{"formula": "BaCu2SnTe4", "sg": "P3121", "case": "temperature: 600, bands: hse06, carriers: electrons, doping: 19", "xc": "AMSET without the carriers' screening of phonons (r²SCAN's bands fitted to HSE06's, with spin-orbit coupling)", "mobility of electrons at 600 K by AMSET [cm²/(V s)]": 20, "mobility of electrons at 600 K by AMSET along the second-best axis [cm²/(V s)]": 23, "share of polar phonons in the pure crystal's scattering of electrons at 600 K [%]": 96, "rate at which polar phonons scatter electrons in the pure crystal at 600 K [per ps]": 84.6, "mobility with 10¹⁹ electrons per cm³ at 600 K by AMSET [cm²/(V s)]": 17, "conductivity with 10¹⁹ electrons per cm³ at 600 K by AMSET [S/cm]": 28}